DFT results

rhombohedral Al2 O5 Zn2 in R3m was studied in r2SCAN, where its a-axis lattice thermal conductivity at 300 K (r2SCAN, phonon BTE) equals 18.14 W/mK, its κL along b at 300 K (r2SCAN, phonon BTE) equals 18.14 W/mK, its κL along c at 300 K (r2SCAN-BTE) equals 11.00 W/mK, its phonon mean free path at 50% cumulative lattice thermal conductivity at 300 K (BTE, r2SCAN) equals 31.5 nm, its κL (avg., isotopically pure, 300 K, r2SCAN-BTE) equals 16.40 W/mK and its 4-phonon to total scattering rate ratio for heat-carrying modes (phonon BTE, r2SCAN, 300 K) equals 6.7 %.
Within r2SCAN, Ag6Cd3Sb4Se9S3 in R3 is found to have an a-axis lattice thermal conductivity at 300 K (r2SCAN, phonon BTE) of 0.40 W/mK, a κL along b at 300 K (r2SCAN, phonon BTE) of 0.40 W/mK, a κL along c at 300 K (r2SCAN-BTE) of 0.39 W/mK, a phonon mean free path at 50% cumulative lattice thermal conductivity at 300 K (BTE, r2SCAN) of 32.6 nm, a κL (avg., isotopically pure, 300 K, r2SCAN-BTE) of 0.40 W/mK and a 4-phonon to total scattering rate ratio for heat-carrying modes (phonon BTE, r2SCAN, 300 K) of 32.2 %.
Within r2SCAN, wurtzite-derived Zn2PN3 is found to have an a-axis lattice thermal conductivity at 300 K (r2SCAN, phonon BTE) of 29.56 W/mK, a κL along b at 300 K (r2SCAN, phonon BTE) of 26.95 W/mK, a κL along c at 300 K (r2SCAN-BTE) of 33.87 W/mK, a phonon mean free path at 50% cumulative lattice thermal conductivity at 300 K (BTE, r2SCAN) of 344.0 nm, a κL (avg., isotopically pure, 300 K, r2SCAN-BTE) of 31.56 W/mK and a 4-phonon to total scattering rate ratio for heat-carrying modes (phonon BTE, r2SCAN, 300 K) of 5.0 %.
Within r2SCAN, tetragonal Mg1 Te4 Zn3 in I-42m is found to have an a-axis lattice thermal conductivity at 300 K (r2SCAN, phonon BTE) of 12.74 W/mK, a κL along b at 300 K (r2SCAN, phonon BTE) of 12.74 W/mK, a κL along c at 300 K (r2SCAN-BTE) of 12.01 W/mK, a phonon mean free path at 50% cumulative lattice thermal conductivity at 300 K (BTE, r2SCAN) of 405.0 nm, a κL (avg., isotopically pure, 300 K, r2SCAN-BTE) of 12.85 W/mK and a 4-phonon to total scattering rate ratio for heat-carrying modes (phonon BTE, r2SCAN, 300 K) of 19.0 %.
Within r2SCAN+rVV10, Ag2ZnGeTe4 in I-4 is found to have an a-axis lattice thermal conductivity at 300 K (r2SCAN, phonon BTE) of 1.25 W/mK, a κL along b at 300 K (r2SCAN, phonon BTE) of 1.25 W/mK, a κL along c at 300 K (r2SCAN-BTE) of 1.18 W/mK, a phonon mean free path at 50% cumulative lattice thermal conductivity at 300 K (BTE, r2SCAN) of 44.1 nm, a κL (avg., isotopically pure, 300 K, r2SCAN-BTE) of 1.24 W/mK and a 4-phonon to total scattering rate ratio for heat-carrying modes (phonon BTE, r2SCAN, 300 K) of 27.5 %.
monoclinic Ge1 O5 Te1 in P21 was studied in r2SCAN, where its a-axis lattice thermal conductivity at 300 K (r2SCAN, phonon BTE) equals 3.41 W/mK, its κL along b at 300 K (r2SCAN, phonon BTE) equals 6.69 W/mK, its κL along c at 300 K (r2SCAN-BTE) equals 2.88 W/mK, its phonon mean free path at 50% cumulative lattice thermal conductivity at 300 K (BTE, r2SCAN) equals 15.4 nm, its κL (avg., isotopically pure, 300 K, r2SCAN-BTE) equals 4.37 W/mK and its 4-phonon to total scattering rate ratio for heat-carrying modes (phonon BTE, r2SCAN, 300 K) equals 39.5 %.
tetragonal Ba1 Nb1 O6 Rb1 Sn1 in P4/nmm was studied in r2SCAN, where its a-axis lattice thermal conductivity at 300 K (r2SCAN, phonon BTE) equals 10.67 W/mK, its κL along b at 300 K (r2SCAN, phonon BTE) equals 10.67 W/mK, its κL along c at 300 K (r2SCAN-BTE) equals 8.94 W/mK, its phonon mean free path at 50% cumulative lattice thermal conductivity at 300 K (BTE, r2SCAN) equals 41.0 nm, its κL (avg., isotopically pure, 300 K, r2SCAN-BTE) equals 10.24 W/mK and its 4-phonon to total scattering rate ratio for heat-carrying modes (phonon BTE, r2SCAN, 300 K) equals 4.0 %.
Within r2SCAN, spinel Sn3N4 in Fd-3m is found to have an a-axis lattice thermal conductivity at 300 K (r2SCAN, phonon BTE) of 43.28 W/mK, a κL along b at 300 K (r2SCAN, phonon BTE) of 43.28 W/mK, a κL along c at 300 K (r2SCAN-BTE) of 43.28 W/mK, a phonon mean free path at 50% cumulative lattice thermal conductivity at 300 K (BTE, r2SCAN) of 327.3 nm, a κL (avg., isotopically pure, 300 K, r2SCAN-BTE) of 46.06 W/mK and a 4-phonon to total scattering rate ratio for heat-carrying modes (phonon BTE, r2SCAN, 300 K) of 2.4 %.